Crystal, Symmetry, Case, Theory, Lowest q = 0 optical phonon frequency ν_opt (minus sign if imaginary) [cm^-1]
iron palladium (FePd), "I41/amd, tetragonal", +0.5% biaxial strain in the (001) plane, MEAM (force field), 137.8